First-principles data

DFT (PBEsol) run on TaTiCN (space group R3m) finished: cell volume V (hexagonal axes, 12 atoms) = 122.8 Å³
WC run on Sc5Sb4Te (space group I4/m) finished: cell volume V (20 atoms) = 492.9 Å³
optB88-vdW run on K3As (space group Fm-3m) finished: cell volume V (Z = 4) = 519.4 Å³
DFT (PBEsol) run on Nb6SnBi (space group Pm-3) finished: cell volume V = 147.7 Å³, number of atoms in the cell = 8